DFT results

- Nb3ReOs in R-3m: r2SCAN net magnetization 0.00 μB/atom
- ThZnAsN in R-3m: r2SCAN+rVV10 formation energy from the elements -1.33 eV per atom
- Fe2Si in Pnma: r2SCAN plasma frequency ωp 4.63 eV, root-mean-square Fermi velocity 4.35 ×10⁵ m/s, ρ0 × λ 11.9 ×10⁻¹⁶ Ω m², min. plasma freq. 4.01 eV, maximum plasma frequency 5.43 eV, ρ × λ (best axis) 9.12 ×10⁻¹⁶ Ω m²
- Hf3NbC2N2 in R-3m: r2SCAN reflectance at a wavelength of 450 nm 18 %, reflectance at a wavelength of 550 nm 55 %, reflectance at a wavelength of 633 nm 80 %, reflectance at a wavelength of 650 nm 82 %
- Tl2Pu3TeO12 in P-1: r2SCAN+U net magnetization 0.44 μB/atom
- LiNiMnRuO6(0001) in R3: r2SCAN+U E_surf 0.90 J/m^2
- V6CoAu in Pm-3: r2SCAN volume 13.4 Å³ per atom
- Ni3PdGa8 in Pm-3m: MACE-MPA-0 (machine-learned potential) polycrystalline P-wave velocity 4.185 km s⁻¹, S-wave velocity of the polycrystalline material 1.933 km s⁻¹, ΘD (elastic) 256.6 K
- La3IrO6(0001) in R-3: r2SCAN E_surf 1.02 J/m^2
- Li4Np3Se8 in R-3m: r2SCAN+rVV10 volume 25.8 Å³ per atom
- NiP2 in Pnnm: LDA N(E) within ~0.2 eV of EF 0.238 states/eV per atom
- TiTaN3 in R3c: r2SCAN volume 11.0 Å³ per atom